r2SCAN meta-GGA predicts that Ba2P2TeO9 [P-1] has a total spin moment of 0.00 μB per formula unit.
rVV10 predicts that CrSe2 [P-3m1] has a total spin moment of 2.22 μB per formula unit.
r²SCAN+rVV10 gives HgZnTe2 [P-4m2] a total spin moment of 0.00 μB per formula unit.
SCAN predicts that Au₂TaSbO₆ [C2/m] has a total spin moment of 0.00 μB per formula unit.
r2SCAN meta-GGA gives In₂IrO₆ [P4₂/mnm] a total spin moment of 0.00 μB per formula unit.
DFT (PBEsol) gives YbSc₄O₆ [Cmcm] a total spin moment of 0.00 μB per formula unit.
r²SCAN+U gives RbMn₃FeO₈ [Cm] a total spin moment of 0.00 μB per formula unit.
r2SCAN meta-GGA predicts that YGeSbTe4 [Cm] has a total spin moment of 0.00 μB per formula unit.